AuMo (Pm-3m, No. 221) by SevenNet-l3i5 (machine-learned potential) → cell volume V (2 atoms) 34.48 Å³
Pt5La (P6/mmm, No. 191) by DFT (r2SCAN) → unit cell volume (6 atoms) 112.0 Å³
ZnPaGe2 (P4/mmm, No. 123) by DFT (r2SCAN) → volume of the conventional unit cell 76.84 Å³, number of formula units Z 1
InHgPSe (Pmn2_1, No. 31) by DFT (r2SCAN) → volume of the conventional unit cell 218.6 Å³, number of atoms in the cell 8, volume per atom 27.32 Å³
Gd5Au10Cd3In2 (I4/mmm) by DFT (r2SCAN) → unit cell volume 851.6 Å³, number of formula units Z 2
FeO2H (R3m, No. 160) by r²SCAN+rVV10 → cell volume (hexagonal axes) 110.9 Å³, number of atoms in the cell 12
AuCoO2 (P6_3/mmc, No. 194) by r²SCAN+U → unit cell volume (Z = 2) 87.84 Å³, volume per atom 10.98 Å³
C2N4O4S3 (C2/c) by rVV10 → unit cell volume (52 atoms) 772.0 Å³